Calculated properties

We ran LDA on Sn3SSe2 (space group P-3m1) and found that its unit cell volume is 148.7 Å³ and its number of formula units Z is 1.

We ran r2SCAN on PdMn$_{5}$S$_{8}$ (space group C2/m) and found that its cell volume V is 523.3 Å³ and its number of atoms in the cell is 28.

We ran r2SCAN on Ti$_{16}$N$_{15}$ (space group P4/mmm) and found that its cell volume is 302.9 Å³ and its number of formula units Z is 1.

When CuFe$_{3}$ (space group P6$_{3}$/mmc) is calculated with SevenNet-l3i5 (machine-learned potential), the cell volume V (Z = 2) is 94.93 Å³.

We ran r2SCAN+D3(BJ) on Cd$_{3}$Ag$_{2}$Au$_{4}$ (space group C2/m) and found that its cell volume (Z = 2) is 328.3 Å³.

We ran r2SCAN on SrPtRhO6 (space group P312) and found that its unit cell volume is 125.5 Å³ and its number of formula units Z is 1.

When In$_{2}$Rh$_{3}$Ti (space group P4/mmm) is calculated with PBEsol, the unit cell volume is 94.25 Å³, the number of atoms in the cell is 6 and the volume per atom is 15.71 Å³.

We ran LDA on wurtzite ZnSe (space group P63mc) and found that its unit-cell volume is 87.30 Å³ and its number of formula units Z is 2.

When TiTaSi2 (space group P-6m2) is calculated with PBE, the unit cell volume (4 atoms) is 62.25 Å³ and the volume per atom is 15.56 Å³.

When rhombohedral silver antimony ditelluride is calculated with PET-OMAD-S (machine-learned potential), the unit-cell volume (hexagonal axes) is 323.7 Å³, the number of formula units Z is 3 and the volume per atom is 26.98 Å³.

When B$_{5}$N$_{2}$P$_{2}$As (space group Imm2) is calculated with LDA, the conventional cell volume is 184.7 Å³ and the number of formula units Z is 2.

We ran r2SCAN on tetragonal lanthanum oxide chloride (space group P4/nmm) and found that its conventional cell volume is 117.5 Å³ and its number of formula units Z is 2.

We ran r2SCAN on Mg2SnNb2O8 (space group C2/c) and found that its unit cell volume is 648.4 Å³, its number of atoms in the cell is 52 and its volume per atom is 12.47 Å³.

We ran r2SCAN on Ti$_{13}$Pt$_{2}$N$_{12}$ (space group P$\bar{3}$m1) and found that its unit cell volume is 275.1 Å³, its number of formula units Z is 1 and its volume per atom is 10.19 Å³.

When YSrO$_{2}$ (space group P$\bar{1}$) is calculated with r2SCAN, the volume of the conventional unit cell (Z = 20) is 1593 Å³.

We ran PBE on W$_{3}$HfSi$_{3}$Ge (space group Pm) and found that its cell volume V (Z = 1) is 122.8 Å³ and its volume per atom is 15.35 Å³.